Simulation summary

WC gives chalcopyrite CuInSe₂ a unit cell volume of 396.2 Å³ and a number of formula units Z of 4.
r²SCANh gives orthorhombic OF₂ (Aea2) a unit cell volume (12 atoms) of 186.0 Å³ and a volume per atom of 15.50 Å³.
SevenNet-l3i5 (machine-learned potential) gives monoclinic Li₃TaO₄ (C2/m) a unit cell volume of 154.5 Å³, a number of formula units Z of 2 and a volume per atom of 9.655 Å³.
r²SCAN+rVV10 predicts that orthorhombic Cd₃I₄Br₂ (Pmmn) has a unit cell volume (18 atoms) of 608.4 Å³ and a volume per atom of 33.80 Å³.
DFT-PBEsol gives orthorhombic MgZn (Cmmm) a unit cell volume of 138.5 Å³, a number of formula units Z of 4 and a volume per atom of 17.31 Å³.
DFT-r2SCAN predicts that NaZr2PS2 (P-3m1) has a unit cell volume of 117.2 Å³, a number of atoms in the cell of 6 and a volume per atom of 19.53 Å³.
PET-OMAD-S+D3(BJ) (machine-learned potential) predicts that Ruddlesden-Popper Ba2SnO4 (I4/mmm) has a unit cell volume (14 atoms) of 222.6 Å³ and a volume per atom of 15.90 Å³.
DFT-PBE gives tetragonal Sc₃Zr₂TiSi₄ (P-4n2) a unit cell volume of 369.0 Å³, a number of formula units Z of 2 and a volume per atom of 18.45 Å³.
DFT-PBEsol gives rhombohedral Ba₄SSe₃ (R-3m) a unit cell volume (hexagonal axes, 24 atoms) of 821.4 Å³ and a volume per atom of 34.23 Å³.
MACE-MPA-0+D3(BJ) (machine-learned potential) gives Cd3BeS2Se2 (Cmm2) a unit cell volume (16 atoms) of 374.8 Å³.
DFT-r2SCAN predicts that tetragonal Pt₃AuGa₄ (P4/mmm) has a unit cell volume (8 atoms) of 123.1 Å³.
DFT-PBEsol predicts that tetragonal Ca₈Cd₃Ag (P422) has a unit cell volume of 381.0 Å³ and a number of atoms in the cell of 12.
MACE-MPA-0 (machine-learned potential) gives rhombohedral SbAlO₃ (R3m) a unit cell volume (hexagonal axes, Z = 3) of 181.5 Å³.
WC gives monoclinic PbPtO₄ (P2/m) a unit cell volume of 74.68 Å³ and a number of formula units Z of 1.
DFT-PBEsol gives tetragonal CoPt₂Ni (I-4m2) a unit cell volume of 103.3 Å³, a number of formula units Z of 2 and a volume per atom of 12.91 Å³.
DFT-r2SCAN gives hexagonal Ca₂IrGa₃ (P6₃/mmc) a unit cell volume of 226.0 Å³ and a number of atoms in the cell of 12.